Simulation summary

compound & symmetry & theory & isochoric heat capacity CV at T = 50 K [J/(mol K)] & isochoric heat capacity CV at T = 100 K [J/(mol K)] & isochoric heat capacity CV at T = 200 K [J/(mol K)] & isochoric heat capacity CV at T = 298 K [J/(mol K)] & isochoric heat capacity CV at T = 600 K [J/(mol K)] & isochoric heat capacity CV at T = 1000 K [J/(mol K)] \\
\hline
HoHO & F-43m & r²SCAN & 9.3 & 21.6 & 36.9 & 45.9 & 61.8 & 69.3 \\
ytterbium orthotantalate (YbTaO4) & P2/c & r²SCAN & 19.8 & 49.8 & 91.2 & 114.0 & 138.0 & 145.2 \\